{"compound": "SnPbSSe", "space_group": "R3m", "method": "PET-OMat-S (machine-learned potential)", "unit cell volume (hexagonal axes, 12 atoms) [Å³]": 330.0, "volume per atom [Å³]": 27.50}
{"compound": "GaInScN3", "space_group": "C2/c", "method": "PET-OMat-S (machine-learned potential)", "unit cell volume (24 atoms) [Å³]": 276.9, "volume per atom [Å³]": 11.54}
{"compound": "ZrHfNi2S6", "space_group": "R3m", "method": "r2SCAN+rVV10", "unit cell volume (hexagonal axes) [Å³]": 597.0, "number of formula units Z": 3}
{"compound": "MgCd2ZnSe4", "space_group": "Cm", "method": "vdW-DF-C09", "unit cell volume (16 atoms) [Å³]": 426.5}
{"compound": "Rb3TeH", "space_group": "Pm-3m", "method": "PET-MAD-S 1.6 (machine-learned potential)", "unit cell volume [Å³]": 171.9, "number of atoms in the cell": 5}
{"compound": "β-Co", "method": "GGA-PBEsol", "unit cell volume [Å³]": 41.60, "number of atoms in the cell": 4, "volume per atom [Å³]": 10.40}
{"compound": "SnPb3Se2Te2", "space_group": "P4/mmm", "method": "BLYP", "unit cell volume (Z = 1) [Å³]": 281.4, "volume per atom [Å³]": 35.17}
{"compound": "CuPd2Fe", "space_group": "P4/mmm", "method": "SevenNet-0 (machine-learned potential)", "remark": "doubtful: it relaxed to a cell whose proportions differ from the given one's by over 8%", "unit cell volume [Å³]": 55.57, "number of formula units Z": 1}